Simulation summary

Q: What does DFT-r2SCAN give for In3 Ni2 Y2 (C2/m)?
A: The Y-site Vzz is -3.31 ×10²¹ V/m², the asymmetry parameter η of the Y EFG tensor is 0.99, the Ni-site Vzz is 2.02 ×10²¹ V/m², the asymmetry parameter η of the Ni EFG tensor is 0.16, the abs(CQ) for Ni is 7.91 MHz and the highest nuclear quadrupole resonance frequency of nickel is 3.97 MHz.

Q: What does DFT-r2SCAN give for Cu1 F1 Ra1 S1 (P4/nmm)?
A: The Ra-site Vzz is -11.7 ×10²¹ V/m², the asymmetry parameter η of the Ra EFG tensor is 0.00, the Cu-site Vzz is 2.20 ×10²¹ V/m², the asymmetry parameter η of the Cu EFG tensor is 0.00, the abs(CQ) for Cu is 11.7 MHz and the highest nuclear quadrupole resonance frequency of copper is 5.84 MHz.

Q: What does r²SCAN+rVV10 give for Ge1 Li2 Pb1 Te4 (Cm)?
A: The Li-site Vzz is 0.145 ×10²¹ V/m², the asymmetry parameter η of the Li EFG tensor is 0.10, the abs(CQ) for Li is 0.141 MHz, the highest nuclear quadrupole resonance frequency of lithium is 0.070 MHz, the Pb-site Vzz is 7.83 ×10²¹ V/m² and the asymmetry parameter η of the Pb EFG tensor is 0.42.

Task: estimate the DFT-r2SCAN result for Ca6 Mg23 (Fm-3m).
Answer: Ca-site Vzz 1.46 ×10²¹ V/m², asymmetry parameter η of the Ca EFG tensor 0.00, abs(CQ) for Ca 1.44 MHz and highest nuclear quadrupole resonance frequency of calcium 0.308 MHz

Task: estimate the DFT-r2SCAN result for B1 Ca1 Co2 Si1 (I4mm).
Answer: Ca-site Vzz -2.42 ×10²¹ V/m², asymmetry parameter η of the Ca EFG tensor 0.00, abs(CQ) for Ca 2.38 MHz, highest nuclear quadrupole resonance frequency of calcium 0.511 MHz, Co-site Vzz 0.79 ×10²¹ V/m² and asymmetry parameter η of the Co EFG tensor 0.40

Task: estimate the DFT-r2SCAN result for Al2 Ba1 Ir2 (P4/nmm).
Answer: Ba-site Vzz -5.22 ×10²¹ V/m², asymmetry parameter η of the Ba EFG tensor 0.00, abs(CQ) for Ba 29.8 MHz and highest nuclear quadrupole resonance frequency of barium 14.9 MHz

Q: What does DFT-r2SCAN give for Bi2 O4 Se1 Y1 (P4/mmm)?
A: The Y-site Vzz is -2.50 ×10²¹ V/m², the asymmetry parameter η of the Y EFG tensor is 0.00, the Bi-site Vzz is -22.3 ×10²¹ V/m², the asymmetry parameter η of the Bi EFG tensor is 0.00, the abs(CQ) for Bi is 227 MHz and the highest nuclear quadrupole resonance frequency of bismuth is 37.9 MHz.

Q: What does r²SCAN+U give for Rb4Ag3NpBr12 (Im-3m)?
A: The Rb-site Vzz is 1.80 ×10²¹ V/m², the asymmetry parameter η of the Rb EFG tensor is 0.00, the abs(CQ) for Rb is 5.82 MHz, the highest nuclear quadrupole resonance frequency of rubidium is 2.91 MHz, the Ag-site Vzz is -0.84 ×10²¹ V/m² and the asymmetry parameter η of the Ag EFG tensor is 0.14.